First-principles data

At the r2SCAN+rVV10 level, C14H18BrClN2 [P-1] shows a bulk modulus K of 12 GPa. According to r2SCAN, Ho2Pd2In [P4/mbm, No. 127] has a bulk modulus K of 96 GPa. In the lab, Tc (P63/mmc) shows a bulk modulus of 281 GPa. At the optB88-vdW level, hcp technetium [P6_3/mmc, No. 194] shows a bulk modulus K of 299 GPa. At the r2SCAN level, Co7NiPt2 [P4/mmm] shows a bulk modulus K of 210 GPa. At the r2SCAN+rVV10 level, AgIn2Bi [R3m, No. 160] shows a bulk modulus K of 54 GPa. At the r2SCAN level, Sc5AgGa4 [P4/mmm, No. 123] shows a bulk modulus K of 85 GPa. At the r2SCAN+rVV10 level, Mn2VSe6 [C2/m, No. 12] shows a bulk modulus K of 36 GPa. According to r2SCAN, Y3AgGa12 [P4/mmm, No. 123] has a bulk modulus K of 71 GPa.